- C15 LuRh2 in Fd-3m: vdW-DF2 unit cell volume (24 atoms) 449.5 Å³
- cubic dititanium carbide: PBEsol cell volume (48 atoms) 624.7 Å³
- PbMgS2 in P3m1, No. 156: optB86b-vdW unit-cell volume (4 atoms) 112.1 Å³
- Mn2CoNi9 in P4/mmm, No. 123: r²SCAN cell volume V 132.4 Å³, number of atoms in the cell 12
- Cu2GaAl3 in P-4m2, No. 115: r²SCAN cell volume 93.94 Å³, number of formula units Z 1
- Tl4Nb2S11 in P-1: revPBE (remark: it relaxed far from the starting structure) unit cell volume 1159 Å³, number of atoms in the cell 34
- Ba4RhAsBrCl in P2/m, No. 10: PBEsol volume of the unit cell (8 atoms) 274.2 Å³
- In2Al3As5 in Cm: r²SCAN+rVV10 conventional cell volume 494.1 Å³, number of formula units Z 2